First-principles data

[r2SCAN+D3(BJ)-ATM] K2Cs2OIBr (I4mm): mean electron effective mass = 0.38 m_e
[LDA] YNa2CsCl6 (R3) (remark: doubtful): mean electron effective mass = 1.01 m_e
[r²SCAN] MgC2O4 (P21/c): mean electron effective mass = 2.70 m_e
[r2SCAN+rVV10] S (P3221): mean electron effective mass = 0.76 m_e
[r2SCAN+rVV10] C14H19NO5S (P21): mean electron effective mass = 11.00 m_e
[r2SCAN+rVV10] CdPb3S2Se2 (R3m) (remark: doubtful): mean electron effective mass = 0.18 m_e
[r2SCAN+rVV10] AgTl2I3 (R-3): mean electron effective mass = 0.51 m_e
[AM05] In2AgLiSe4 (I-4), (100)-plane biaxial strain: +2%, cell clamped out of plane: mean electron effective mass = 0.13 m_e